Calculated properties

## La2RhCu (Amm2)
DFT (r2SCAN) results
La 5d partial density of states at the Fermi level per eV per La atom: 0.84
La 4f partial density of states at the Fermi level per eV per La atom: 0.080
Rh 4d partial density of states at the Fermi level per eV per Rh atom: 0.22
Cu 3d partial density of states at the Fermi level per eV per Cu atom: 0.059

## CsAmS2 (R-3m)
r2SCAN+rVV10 results
Am 6d partial density of states at the Fermi level per eV per Am atom: 0.041
Am 5f partial density of states at the Fermi level per eV per Am atom: 1.74
S 3p partial density of states at the Fermi level per eV per S atom: 0.24

## Sr2Ir3PtAs4 (P-4m2)
DFT (r2SCAN) results
Sr 4d partial density of states at the Fermi level per eV per Sr atom: 0.28
Ir 5d partial density of states at the Fermi level per eV per Ir atom: 0.54
Pt 5d partial density of states at the Fermi level per eV per Pt atom: 0.53
As 4s partial density of states at the Fermi level per eV per As atom: 0.022
As 4p partial density of states at the Fermi level per eV per As atom: 0.32

## L12 Pt3Sn (Pm-3m)
DFT (r2SCAN) results
Pt 5d partial density of states at the Fermi level per eV per Pt atom: 0.38
Sn 5s partial density of states at the Fermi level per eV per Sn atom: 0.00
Sn 5p partial density of states at the Fermi level per eV per Sn atom: 0.067

## MgHg (Pm-3m)
DFT (r2SCAN) results
Hg 5d partial density of states at the Fermi level per eV per Hg atom: 0.010

## CaMg9Zn3 (C2/m)
DFT (r2SCAN) results
Ca 3d partial density of states at the Fermi level per eV per Ca atom: 0.80
Zn 3d partial density of states at the Fermi level per eV per Zn atom: 0.005

## NdRuGe (P4/nmm)
DFT (r2SCAN) results
Nd 5d partial density of states at the Fermi level per eV per Nd atom: 1.03
Ru 4d partial density of states at the Fermi level per eV per Ru atom: 0.74
Ge 4s partial density of states at the Fermi level per eV per Ge atom: 0.011
Ge 4p partial density of states at the Fermi level per eV per Ge atom: 0.39

## Cu2Au6Zn (P4_2/mnm)
DFT (r2SCAN) results
Cu 3d partial density of states at the Fermi level per eV per Cu atom: 0.13
Au 5d partial density of states at the Fermi level per eV per Au atom: 0.092
Zn 3d partial density of states at the Fermi level per eV per Zn atom: 0.006

## Hf2TiRh5 (Pbam)
DFT (r2SCAN) results
Hf 5d partial density of states at the Fermi level per eV per Hf atom: 0.31
Ti 3d partial density of states at the Fermi level per eV per Ti atom: 0.41
Rh 4d partial density of states at the Fermi level per eV per Rh atom: 0.40

## Tl2PaPuS4 (P2/m)
r2SCAN+rVV10 results
S 3p partial density of states at the Fermi level per eV per S atom: 0.030

## Nb8Mo (I4/mmm)
DFT (r2SCAN) results
Nb 4d partial density of states at the Fermi level per eV per Nb atom: 1.11
Mo 4d partial density of states at the Fermi level per eV per Mo atom: 0.81

## Rh2InP (Pmmn)
DFT (r2SCAN) results
Rh 4d partial density of states at the Fermi level per eV per Rh atom: 0.29
In 5s partial density of states at the Fermi level per eV per In atom: 0.045
In 5p partial density of states at the Fermi level per eV per In atom: 0.20
P 3p partial density of states at the Fermi level per eV per P atom: 0.19

## PdPt5Zn6 (P2/m)
DFT (r2SCAN) results
Pd 4d partial density of states at the Fermi level per eV per Pd atom: 0.11
Pt 5d partial density of states at the Fermi level per eV per Pt atom: 0.13
Zn 3d partial density of states at the Fermi level per eV per Zn atom: 0.008

## Pd8In2S (Immm)
DFT (r2SCAN) results
Pd 4d partial density of states at the Fermi level per eV per Pd atom: 0.37
In 5s partial density of states at the Fermi level per eV per In atom: 0.086
In 5p partial density of states at the Fermi level per eV per In atom: 0.30
S 3p partial density of states at the Fermi level per eV per S atom: 0.64

## CaRhIr2Al4 (R-3m)
DFT (r2SCAN) results
Ca 3d partial density of states at the Fermi level per eV per Ca atom: 0.090
Rh 4d partial density of states at the Fermi level per eV per Rh atom: 0.12
Ir 5d partial density of states at the Fermi level per eV per Ir atom: 0.11
Al 3p partial density of states at the Fermi level per eV per Al atom: 0.10

## 3R-CaSi2 (R-3m)
DFT (r2SCAN) results
Ca 3d partial density of states at the Fermi level per eV per Ca atom: 0.35
Si 3p partial density of states at the Fermi level per eV per Si atom: 0.085

## Y2Ni2Cu3 (C2/m)
DFT (r2SCAN) results
Y 4d partial density of states at the Fermi level per eV per Y atom: 0.69
Ni 3d partial density of states at the Fermi level per eV per Ni atom: 0.46
Cu 3d partial density of states at the Fermi level per eV per Cu atom: 0.098

## Ba4AuSe3 (Pm-3m)
r2SCAN+rVV10 results
Ba 5d partial density of states at the Fermi level per eV per Ba atom: 0.43
Au 5d partial density of states at the Fermi level per eV per Au atom: 0.022
Se 4p partial density of states at the Fermi level per eV per Se atom: 0.029

## Ba3SnP3 (Pnma)
r2SCAN+rVV10 results
Ba 5d partial density of states at the Fermi level per eV per Ba atom: 0.045
Sn 5s partial density of states at the Fermi level per eV per Sn atom: 0.078
Sn 5p partial density of states at the Fermi level per eV per Sn atom: 0.076
P 3p partial density of states at the Fermi level per eV per P atom: 0.049

## Y8CoIn3 (P63mc)
DFT (r2SCAN) results
Y 4d partial density of states at the Fermi level per eV per Y atom: 0.11
Co 3d partial density of states at the Fermi level per eV per Co atom: 0.056
In 5s partial density of states at the Fermi level per eV per In atom: 0.004
In 5p partial density of states at the Fermi level per eV per In atom: 0.054

## MnRuP (P-62m)
DFT (r2SCAN) results
Mn 3d partial density of states at the Fermi level per eV per Mn atom: 0.31
Ru 4d partial density of states at the Fermi level per eV per Ru atom: 0.33
P 3p partial density of states at the Fermi level per eV per P atom: 0.083

## TiSn (Pnma)
DFT (r2SCAN) results
Ti 3d partial density of states at the Fermi level per eV per Ti atom: 0.54
Sn 5s partial density of states at the Fermi level per eV per Sn atom: 0.004
Sn 5p partial density of states at the Fermi level per eV per Sn atom: 0.047

## Ti3NbMn (C2/m)
DFT (r2SCAN) results
Ti 3d partial density of states at the Fermi level per eV per Ti atom: 0.96
Nb 4d partial density of states at the Fermi level per eV per Nb atom: 1.01
Mn 3d partial density of states at the Fermi level per eV per Mn atom: 0.41

## Y2Ni4RuGe3 (P-4m2)
DFT (r2SCAN) results
Y 4d partial density of states at the Fermi level per eV per Y atom: 0.50
Ni 3d partial density of states at the Fermi level per eV per Ni atom: 0.61
Ru 4d partial density of states at the Fermi level per eV per Ru atom: 0.62
Ge 4s partial density of states at the Fermi level per eV per Ge atom: 0.031
Ge 4p partial density of states at the Fermi level per eV per Ge atom: 0.36